According to the Boltzmann equation for a metal (on r2SCAN's electron-phonon coupling, with PBEsol's spin-orbit correction), LaHfPd₆ (Fm3̄m) (spin-orbit: if heavy) has a phonon-limited resistivity at 300 K of 6.13 μΩ cm, a phonon-limited resistivity at 300 K along the best direction in r2SCAN, with any correction for spin-orbit coupling of 6.13 μΩ cm, a ratio of the highest to the lowest resistivity by direction in r2SCAN, with any correction for spin-orbit coupling of 1.00, a mean free path of electrons at 300 K in r2SCAN, with any correction for spin-orbit coupling of 49.3 nm, a Drude lifetime of the electrons at 300 K in r2SCAN, with any correction for spin-orbit coupling of 53.4 fs and a resistivity at 300 K of a square wire 8 nm wide in r2SCAN, with any correction for spin-orbit coupling of 19.4 μΩ cm.